r²SCAN+rVV10 predicts that monoclinic C3H5LiO2 (P21/c) has a G of 7.5 GPa, a modulus of elasticity in tension of 19.2 GPa, a Poisson's ratio ν of 0.27, a mass density of 1.36 g/cc, a modulus of hydrostatic compression of 13.5 GPa and an AU of 0.94. r2SCAN gives orthorhombic Ba2CaF6 (Immm) a G of 24.9 GPa, a modulus of elasticity in tension of 66.6 GPa, a Poisson's ratio ν of 0.34, a mass density of 4.51 g/cc, a modulus of hydrostatic compression of 67.4 GPa and an AU of 0.41.